{"formula": "h-BN", "case": "(Be(B) + Va(B)) complex", "xc": "r2SCAN", "remark": "Be_B–v_B(0) can rearrange into a lower defect; Be_B–v_B(0) has rearranged away from the named sites; Be_B–v_B can rearrange into a lower defect", "transition level above valence band (0/-1) [eV]": 1.30}
{"formula": "MgSeO4", "sg": "Pnma", "case": "S(O), site 4c at 0.12 0.25 0.79", "xc": "HSE06", "transition level above valence band (+2/0) [eV]": 1.80, "transition level below conduction band (+2/0) [eV]": 3.83}
{"formula": "zinc-blende GaAs", "case": "(As(Ga) + B(Ga)) complex", "xc": "r2SCAN", "transition level above valence band (+2/+1) [eV]": 0.12, "transition level above valence band (+1/0) [eV]": 0.53}
{"formula": "MgGa2GeN4", "sg": "I-42m", "case": "Va(N)", "xc": "HSE06", "transition level above valence band (+3/+2) [eV]": 0.37, "transition level below conduction band (+3/+2) [eV]": 3.06, "transition level above valence band (+2/+1) [eV]": 0.47, "transition level below conduction band (+2/+1) [eV]": 2.96, "transition level above valence band (+1/0) [eV]": 2.94, "transition level below conduction band (+1/0) [eV]": 0.49}
{"formula": "Ga4SnS7", "sg": "Pc", "case": "Va(Sn)", "xc": "r2SCAN with HSE06 band edges", "remark": "further charges may be stable", "transition level above valence band (-1/-2) [eV]": 1.25, "transition level below conduction band (-1/-2) [eV]": 1.99}
{"formula": "ScAsS3", "sg": "Pnma", "case": "F(S), site 4c at 0.49 0.25 0.62", "xc": "r2SCAN+rVV10 with HSE06 band edges", "transition level above valence band (+1/0) [eV]": 1.56, "transition level below conduction band (+1/0) [eV]": 0.03}
{"formula": "Sr2(CN2)Cl2", "sg": "C2/m", "case": "Si(N)", "xc": "HSE06", "remark": "further charges may be stable", "transition level above valence band (+3/+1) [eV]": 1.91, "transition level below conduction band (+3/+1) [eV]": 3.56, "transition level above valence band (+1/0) [eV]": 2.23, "transition level below conduction band (+1/0) [eV]": 3.23, "transition level above valence band (0/-1) [eV]": 3.15, "transition level below conduction band (0/-1) [eV]": 2.31}
{"formula": "monoclinic Ga2S3", "case": "Si(Ga), site 4a at 0.16 0.4 0.49", "xc": "r2SCAN with HSE06 band edges", "remark": "further charges may be stable", "transition level above valence band (+1/-1) [eV]": 2.33, "transition level below conduction band (+1/-1) [eV]": 0.61}